Computed values

Compound & Symmetry & Functional & Result \\
\hline
RbTiSe$_2$S & P$\bar{1}$, no. 2 & r2SCAN+rVV10 & Rb 4p electron count per atom (filled states) 6.0; occupied Rb 4p band centre relative to the VBM -10.77 eV; Ti 3d electron count per atom (filled states) 2.6; occupied Ti 3d band centre relative to the VBM -2.55 eV; Se 4p electron count per atom (filled states) 4.6; occupied Se 4p band centre relative to the VBM -2.27 eV \\
NaYP4O12 & P21/c & r²SCAN & Y 4d electron count per atom (filled states) 1.1; occupied Y 4d band centre relative to the VBM -3.46 eV; P 3p electron count per atom (filled states) 1.1; occupied P 3p band centre relative to the VBM -5.56 eV; O 2p electron count per atom (filled states) 5.0; occupied O 2p band centre relative to the VBM -2.70 eV \\